r2SCAN run on Mn5Rh6As (Immm) finished: unit cell volume (Z = 2) = 334.6 Å³
r²SCANh run on AlB2-type MnB2 (P6/mmm) finished: unit cell volume (Z = 1) = 24.45 Å³
optPBE-vdW run on tetragonal VMo (No. 129) finished: unit cell volume = 58.50 Å³, number of formula units Z = 2, volume per atom = 14.63 Å³
PBEsol run on tetragonal BaAgCuBi2 (No. 129) finished: unit cell volume = 262.3 Å³, number of formula units Z = 2, volume per atom = 26.23 Å³
r²SCANh run on orthorhombic RhNbO4 (No. 60) finished: unit cell volume (24 atoms) = 259.9 Å³
vdW-DF2 run on rhombohedral Sb (remark: doubtful: it relaxed to a cell whose proportions differ from the given one's by over 8%) finished: unit cell volume (hexagonal axes) = 230.2 Å³, number of atoms in the cell = 6
MS-B86bl run on ZrScInAl (I4/mmm) finished: unit cell volume (16 atoms) = 332.8 Å³
LDA run on monoclinic Ga6N2P3Sb (No. 6) finished: unit cell volume (12 atoms) = 212.0 Å³
PET-OMat-S (machine-learned potential) run on trigonal Sr2GeSe3 (No. 164) finished: unit cell volume = 171.6 Å³, number of atoms in the cell = 6
r2SCAN run on tetragonal Sr2SmCu2NbO8 (No. 140) finished: unit cell volume = 697.2 Å³, number of formula units Z = 4
PBEsol run on NiAs-type MoN (No. 194) finished: unit cell volume = 39.04 Å³, number of atoms in the cell = 4, volume per atom = 9.760 Å³
r2SCAN run on tetragonal CaNiCl4 (No. 140) finished: unit cell volume = 531.9 Å³, number of atoms in the cell = 24, volume per atom = 22.16 Å³
PBE+D3(BJ) run on orthorhombic SbTaF8 (No. 65) finished: unit cell volume = 293.1 Å³, number of formula units Z = 2
PBE+U run on monoclinic CoCrV2O8 (No. 12) finished: unit cell volume (48 atoms) = 593.8 Å³
PBEsol run on orthorhombic CaO2 (No. 71) finished: unit cell volume (Z = 2) = 75.39 Å³
vdW-DF2 run on orthorhombic UO2Br (No. 63) finished: unit cell volume = 359.8 Å³, number of formula units Z = 4, volume per atom = 22.49 Å³
r2SCAN run on orthorhombic Na3Ba2CaP2Sb (No. 38) finished: unit cell volume = 512.8 Å³, number of atoms in the cell = 18, volume per atom = 28.49 Å³
PBEsol run on orthorhombic Cu2GeSSe2 (No. 36) finished: unit cell volume = 480.0 Å³, number of formula units Z = 4, volume per atom = 20.00 Å³
PBEsol run on cubic MoSi (No. 221) finished: unit cell volume = 27.52 Å³, number of atoms in the cell = 2
r2SCAN run on hexagonal La2Rh9B6 (No. 191) finished: unit cell volume (17 atoms) = 235.8 Å³
r2SCAN run on monoclinic Tl2Re3S6 (No. 15) finished: unit cell volume = 1945 Å³, number of formula units Z = 8
r²SCAN+rVV10 run on monoclinic Rb3TlPu2Se6 (No. 12) finished: unit cell volume = 770.2 Å³, number of atoms in the cell = 24
r²SCAN+rVV10 run on orthorhombic HoFeO3 (No. 62) finished: unit cell volume = 219.2 Å³, number of formula units Z = 4
r²SCAN+rVV10 run on triclinic CsGeTaS5 (No. 2) finished: unit cell volume = 414.4 Å³, number of formula units Z = 2